DFT results

Compound, Symmetry, System, Theory, Remark, Result
monoclinic LiCdCl3, C2/m, -, DFT (r2SCAN), -, compression modulus 23 GPa
(110)-oriented cubic Au2TiAl surface, Fm-3m, Au2TiAl termination above Au2TiAl, DFT (r2SCAN), -, γ_surf 1.37 J m-2
MnFeCrSe4, P4122, -, DFT (r2SCAN), -, Mn 3d partial density of states at the Fermi level per eV per Mn atom 0.005; Fe 3d partial density of states at the Fermi level per eV per Fe atom 0.35; Cr 3d partial density of states at the Fermi level per eV per Cr atom 0.021; Se 4p partial density of states at the Fermi level per eV per Se atom 0.009
Sc2NiIr3Si4, P-4m2, -, DFT (r2SCAN), -, C11 232 GPa; C12 138 GPa; C13 173 GPa; C33 289 GPa; C44 66.4 GPa; C66 74.3 GPa
V2H on a 4H-SiC (000-1) substrate, -, -, DFT (r2SCAN), -, specific interfacial energy 1.44 J m-2
Ga4AlP3Sb2, R3m, on the lattice of Ga4AlAs3Sb2, HISS, -, calculated energy gap 0.50 eV
hexagonal TiNb2B6, P6/mmm, -, DFT (r2SCAN), -, Ti 3d partial density of states at the Fermi level per eV per Ti atom 0.59; Nb 4d partial density of states at the Fermi level per eV per Nb atom 0.54; B 2p partial density of states at the Fermi level per eV per B atom 0.069
monoclinic SrBiBS4, C2/m, -2.4% biaxial strain in the (100) plane, DFT (r2SCAN), -, volume per atom 23.1 Å³ per atom
monoclinic Cs3TlNp2Se6, C2/m, -, r2SCAN+rVV10 shifted to the HSE06 gap, -, calculated absorption onset relative to the band gap 0.21 eV; optical absorption coefficient for vertical transitions at a wavelength of 589 nm 6.5 per μm; maximum theoretical PV efficiency for a 0.5-micrometer-thick absorber (direct absorption only) 26.3 %
monoclinic SbO2F, Cc, "interstitial antimony, in equilibrium with the phases into which the crystal would decompose", r2SCAN with HSE06 band edges, further charges may be stable, defect formation energy with EF halfway between the VBM and CBM 2.02 eV
orthorhombic InP5, Pmc21, hole transport, r2SCAN + spin-orbit coupling, "The undoped crystal's own electrons and holes change the coefficient by 10 μV/K or more up to 10¹⁸ per cm³ at 600 K and up to 10¹⁹ at 900 K, and the second set's often at heavier doping and lower temperature too. Those values hang on the gap, and on giving electrons and holes the same relaxation time. r2SCAN usually makes a gap too narrow. HSE06 gives these bands a gap of 0.90 eV", maximum power factor divided by relaxation time at 300 K with a Seebeck coefficient magnitude of at least 100 μV/K 8.4 ×10¹⁰ W/(m K² s)
orthorhombic Ir2CuNiAl4, C222, -, PET-OMat-S (machine-learned potential), -, E_f -0.70 eV per atom